* ordered ZnSe₀.₂₅S₀.₇₅ [I-42m]: r2SCAN meta-GGA electronic permittivity by r2SCAN 5.66
* La₂Hf₂O₅S₂ [I4/mmm]: r2SCAN meta-GGA electronic permittivity by r2SCAN 4.85
* ScHf₂InC [P4/mmm]: r2SCAN meta-GGA reflectance (450 nm) 55 %, reflectance (550 nm) 49 %, reflectance (633 nm) 45 %, reflectance (650 nm) 44 %
* eitelite Na₂Mg(CO₃)₂, (0001) slab: r2SCAN meta-GGA surface ionization energy 4.97 eV
* BaGeTeO6 [P312], interstitial Te: r²SCAN with HSE06 band edges zero phonon line (electron capture at charge +2) 2.58 eV, relaxation energy (electron capture at charge +2) 1.52 eV, mean phonon energy (electron capture at charge +2) 43 meV, classical barrier to nonradiative capture (electron capture at charge +2) 0.18 eV, emission peak if radiative (electron capture at charge +2) 1.06 eV, emission width at 300 K (electron capture at charge +2) 0.73 eV
* Y3Cu6Sn5 [Immm]: r2SCAN meta-GGA colour CIELAB (L*) 78, colour CIELAB (a*) 1, colour CIELAB (b*) 4, colour CIELAB (C*) 4
* V₃Si₂ [P4/mbm]: PET-MAD-S 1.6 (machine-learned potential) lowest optical phonon at the zone centre (negative if imaginary) 137.0 cm⁻¹
* LuSiO [R-3m], +1.12% shear strain between [11-20] and [1-100]: HSE06 hybrid DFT mean distance to the nearest neighbour 2.261 Å, shortest distance from O to its first shell of neighbours 2.211 Å, longest distance from O to its first shell of neighbours 2.261 Å